{"compound": "CaIrSi3", "space_group": "I4mm", "method": "r2SCAN", "cell volume V (Z = 2) [Å³]": 173.0, "volume per atom [Å³]": 17.30}
{"compound": "Li2ClBr", "space_group": "P3m1", "method": "PBEsol", "cell volume V [Å³]": 90.55, "number of formula units Z": 1}
{"compound": "beta-Ag2Te", "space_group": "P21/c", "method": "PBEsol", "cell volume V (12 atoms) [Å³]": 261.8, "volume per atom [Å³]": 21.82}
{"compound": "PdAsSe", "space_group": "P213", "method": "PBEsol", "cell volume V [Å³]": 224.8, "number of formula units Z": 4, "volume per atom [Å³]": 18.74}
{"compound": "Lu3GaC2F4", "space_group": "Cm", "method": "PET-MAD-S 1.6 (machine-learned potential)", "cell volume V [Å³]": 287.8, "number of atoms in the cell": 20}
{"compound": "Pr2Rh3Ge5 (praseodymium rhodium germanide)", "space_group": "Ibam", "method": "r2SCAN", "cell volume V (40 atoms) [Å³]": 741.2}
{"compound": "Cs-Rb-Pt-Bi compound CsRb3Pt2Bi4", "space_group": "Amm2", "method": "PBEsol", "cell volume V [Å³]": 740.4, "number of formula units Z": 2}
{"compound": "VPO5", "space_group": "P4/nmm", "method": "HSE06+D3", "cell volume V (14 atoms) [Å³]": 164.9}
{"compound": "Pt2PdTe4Se2", "space_group": "Cm", "method": "r2SCAN+D3(BJ)", "cell volume V [Å³]": 417.4, "number of formula units Z": 2, "volume per atom [Å³]": 23.19}
{"compound": "Li2Ba7Cd2P12O40", "space_group": "P-1", "method": "PBEsol", "cell volume V (63 atoms) [Å³]": 894.7}
{"compound": "InSiSe3", "space_group": "R-3", "method": "r2SCAN+rVV10", "cell volume V (hexagonal axes) [Å³]": 749.7, "number of atoms in the cell": 30}
{"compound": "NaLuTe2 (sodium lutetium telluride)", "space_group": "Fd-3m", "method": "PBE", "cell volume V (Z = 16) [Å³]": 1978}